DFT-r2SCAN gives orthorhombic UWB4 (Cmmm) a magnetic moment per formula unit of 0.00 μB. DFT-r2SCAN gives Y5HfN5 (C2/m) a magnetic moment per formula unit of 0.00 μB. r2SCAN+U gives orthorhombic BaCaCuF6 (Imma) a magnetic moment per formula unit of 0.00 μB. DFT (LDA) gives Re2S3Se (P3m1) a magnetic moment per formula unit of 0.00 μB. DFT-r2SCAN predicts that trigonal EuCd2P2 (P-3m1) has a magnetic moment per formula unit of 7.0 μB. WC predicts that cubic TiOsFeAl (F-43m) (remark: another spin order may be lower) has a magnetic moment per formula unit of 0.75 μB. DFT-PBE gives orthorhombic Sr2Si (Pnma) a magnetic moment per formula unit of 0.00 μB. DFT-r2SCAN predicts that tetragonal Li2MnF4 (P4322) has a magnetic moment per formula unit of 0.00 μB. DFT-HSE06 predicts that triclinic Cu3VO6 (P-1) has a magnetic moment per formula unit of 0.00 μB. DFT-r2SCAN gives tetragonal Y2Cu2Sn (P4/mbm) a magnetic moment per formula unit of 0.00 μB. DFT-r2SCAN predicts that monoclinic Th4GeSb3 (P2/c) has a magnetic moment per formula unit of 0.00 μB. DFT-r2SCAN gives monoclinic Li2CeFeH8 (P2/m) a magnetic moment per formula unit of 0.00 μB. mBEEF gives trigonal Ni9GaGe2 (P-3m1) (remark: another spin order may be lower) a magnetic moment per formula unit of 1.74 μB. DFT-r2SCAN predicts that FeNi (C2/m) has a magnetic moment per formula unit of 3.5 μB. DFT-r2SCAN gives orthorhombic Sr2Ga (Pnma) a magnetic moment per formula unit of 0.00 μB. DFT-r2SCAN predicts that LuGaO3 (R3c) has a magnetic moment per formula unit of 0.00 μB.